Simulation summary

Mg2VN3 (Cmcm) by r2SCAN → calculated direct band gap 1.08 eV
NaTlCO$_{3}$ (#12) by HSE06 → calculated direct band gap 3.38 eV
Ba$_{2}$TaCu$_{3}$P$_{4}$ (#134) by HSE06 → calculated direct band gap 0.90 eV
VSi2O2N2 (P-3m1) by r2SCAN+rVV10 → calculated direct band gap 1.57 eV
AgAlSi$_{2}$S$_{6}$ (#84) by PBE → calculated direct band gap 3.04 eV
CrF3 (Fddd) by r2SCAN+U → calculated direct band gap 3.66 eV
Rb2AuNbS4 (P21/m) by HSE06 → calculated direct band gap 2.48 eV
tin dichloride difluoride (#13) by HSE06 → calculated direct band gap 3.88 eV